Calculated properties

With DFT (r2SCAN), we obtain for Y2 Zn3 (space group Cmcm) an elastic modulus c44 of 51.9 GPa, an elastic modulus c55 of 48.5 GPa and an elastic modulus c66 of 34.6 GPa.
Calculations on CsDy(C2O4)(SO4)·H2O (space group P2_1/c) with r2SCAN+rVV10 yield an elastic modulus c46 of -0.7 GPa.
With DFT (r2SCAN), we obtain for Er1 Ir1 Sn1 (space group P-62m) an elastic modulus c11 of 209 GPa, an elastic modulus c12 of 96.9 GPa, an elastic modulus c13 of 117 GPa, an elastic modulus c33 of 144 GPa and an elastic modulus c44 of 62.6 GPa.
Calculations on LaBi6O4(PO4)4 (space group P-1) with DFT (r2SCAN) yield an elastic modulus c44 of 49.4 GPa, an elastic modulus c55 of 37.6 GPa, an elastic modulus c66 of 31.3 GPa, an elastic modulus c14 of -8.0 GPa, an elastic modulus c15 of -14.7 GPa and an elastic modulus c16 of -0.7 GPa.
With r2SCAN+rVV10, we obtain for C11H10N2O5 (space group P-1) an elastic modulus c24 of -0.4 GPa, an elastic modulus c25 of 0.8 GPa, an elastic modulus c26 of -1.9 GPa, an elastic modulus c34 of 4.3 GPa, an elastic modulus c35 of 2.5 GPa and an elastic modulus c36 of 1.3 GPa.
With DFT (r2SCAN), we obtain for Au1 Ba2 Ga4 Pd3 (space group P-4m2) an elastic modulus c11 of 105 GPa, an elastic modulus c12 of 50.8 GPa, an elastic modulus c13 of 65.7 GPa, an elastic modulus c33 of 90.6 GPa, an elastic modulus c44 of 25.5 GPa and an elastic modulus c66 of 3.3 GPa.
With DFT (r2SCAN), we obtain for As4 Si3 (space group P-43m) an elastic modulus c11 of 111 GPa, an elastic modulus c12 of 43.4 GPa and an elastic modulus c44 of 57.7 GPa.
Calculations on Ni1 Sc1 Zr2 (space group Cmcm) with DFT (r2SCAN) yield an elastic modulus c11 of 153 GPa, an elastic modulus c12 of 55.1 GPa, an elastic modulus c13 of 71.8 GPa, an elastic modulus c22 of 119 GPa, an elastic modulus c23 of 72.2 GPa and an elastic modulus c33 of 137 GPa.
With DFT (r2SCAN), we obtain for Ni6 P2 Sr1 (space group Cmmm) an elastic modulus c11 of 161 GPa, an elastic modulus c12 of 90.7 GPa, an elastic modulus c13 of 89.3 GPa, an elastic modulus c22 of 92.6 GPa, an elastic modulus c23 of 95.3 GPa and an elastic modulus c33 of 121 GPa.
With DFT (r2SCAN), we obtain for Cu1 La1 P2 Zn1 (space group P3m1) an elastic modulus c11 of 173 GPa, an elastic modulus c12 of 40.7 GPa, an elastic modulus c13 of 52.6 GPa, an elastic modulus c33 of 178 GPa, an elastic modulus c44 of 20.4 GPa and an elastic modulus c14 of 10.0 GPa.
With r2SCAN+rVV10, we obtain for C4H9N4Sb (space group P-1) an elastic modulus c45 of -2.5 GPa, an elastic modulus c46 of 0.1 GPa and an elastic modulus c56 of 0.2 GPa.
With r2SCAN+rVV10, we obtain for SrZnSb (space group C2/m) an elastic modulus c46 of -3.4 GPa.
Calculations on Bi2 P1 Pd6 (space group Fm-3m) with DFT (r2SCAN) yield an elastic modulus c11 of 169 GPa, an elastic modulus c12 of 117 GPa and an elastic modulus c44 of 15.3 GPa.
Calculations on C1 O8 Rb3 V1 (space group Cm) with DFT (r2SCAN) yield an elastic modulus c11 of 39.1 GPa, an elastic modulus c12 of 17.6 GPa, an elastic modulus c13 of 19.5 GPa, an elastic modulus c22 of 47.8 GPa, an elastic modulus c23 of 25.7 GPa and an elastic modulus c33 of 50.5 GPa.
Calculations on Al3 Au1 Hf3 Ni1 Pd1 (space group P-6) with DFT (r2SCAN) yield an elastic modulus c11 of 242 GPa, an elastic modulus c12 of 81.8 GPa, an elastic modulus c13 of 143 GPa, an elastic modulus c33 of 171 GPa and an elastic modulus c44 of 105 GPa.
With DFT (r2SCAN), we obtain for Cu1 P3 Si2 (space group Cc) an elastic modulus c46 of -16.6 GPa.